DFT results

Crystal & Space group & Functional & ε∞ (r2SCAN) \\
\hline
rhombohedral CsTl(NO3)2 & No. 160 & DFT-r2SCAN & 2.55 \\